DFT results

According to DFT-r2SCAN, Sr5V3O12(O2) (space group P6_3/m, no. 176) has a field gradient Vzz (V) of -2.39 ×10²¹ V/m², a field gradient's asymmetry (V) of 0.19, a quadrupole coupling size (V) of 3.00 MHz and a highest NQR line (V) of 0.641 MHz.

According to DFT-r2SCAN, intermetallic Co4FePtNi12 (space group P-1, no. 2) (uniaxial strain ε = +1% along [100]) has a magnetic moment of 1.08 μB per atom.

According to DFT-PBEsol, CoNiGa2 (space group P4/mmm) (2 + 2 superlattice) has a volume of 11.7 Å³ per atom.

According to r2SCAN with HSE06 band edges, P vacancy in Mg2SnGeP4 (space group I-4) has a zero phonon line (hole capture at charge -1) of 1.21 eV, a relaxation energy (hole capture at charge -1) of 0.28 eV, a mean phonon energy (hole capture at charge -1) of 24 meV, a lower bound on the Huang Rhys factor (hole capture at charge -1) of 11.9, a classical barrier to nonradiative capture (hole capture at charge -1) of 0.77 eV and an emission peak if radiative (hole capture at charge -1) of 0.93 eV.

At the r2SCAN+rVV10 level, PdNTe (space group P2_1/c, no. 14) (remark: metallic, and in good metals electrons carry most of the heat) shows a bulk over shear modulus of 2.51, a longitudinal sound speed of 2.33 km/s, a transverse sound speed of 1.19 km/s, a mean sound speed of 1.33 km/s, a Debye temperature of 141 K and a minimum lattice thermal conductivity of 0.33 W/(m K).

At the DFT-r2SCAN level, V5Se4 (space group C2/m) shows a states at the Fermi level of 0.024 per eV per atom.

According to r2SCAN shifted to the HSE06 gap, calcium nitride (Ca3N2) (space group Pbcn, no. 60) has a refractive index at long wavelengths of 2.35, an electronic permittivity of 5.54, a refractive index at 589 nm of 2.57, a birefringence at long wavelengths of 0.035, a birefringence at 589 nm of 0.071 and an onset of direct absorption at 1 per μm of 2.43 eV.

At the DFT-HSE06 level, intermetallic MnFeHfGa2 (space group I-4m2, no. 119) (keeping the MnFeHfSi2 lattice) (remark: doubtful: it relaxed to a cell whose proportions differ from the given one's by over 8%) shows a density of states within about 0.2 eV of the Fermi level of 0.445 states/eV per atom, a spin polarisation near the Fermi level of -7.48 % and a largest spin moment on one atom of 3.789 μB.

According to r2SCAN+rVV10, the copper gallium aluminum telluride Cu2GaAlTe4 (space group I-4, no. 82) (at T = 300 K) has a median free path (heat carriers) of 270 nm, a median speed (heat carriers) of 2.1 km/s and a median lifetime (heat carriers) of 110 ps.

At the r2SCAN+U level, the tantalum vanadium oxide TaVO4 (space group C2/m, no. 12) (at T = 600 K) shows a median free path (heat carriers) of 26 nm, a median speed (heat carriers) of 3.0 km/s and a median lifetime (heat carriers) of 7.3 ps.

At the HSE06+D3 level, 7M weberite calcium pyrotantalate shows a computed band gap of 5.00 eV.

At the r2SCAN+rVV10 level, K2Mg2SeS2 (space group C2/m, no. 12) shows a mean Bader basin volume (K) of 22.3 Å³, a mean Bader basin volume (Mg) of 6.4 Å³, a mean Bader basin volume (Se) of 44.5 Å³ and a mean Bader basin volume (S) of 41.7 Å³.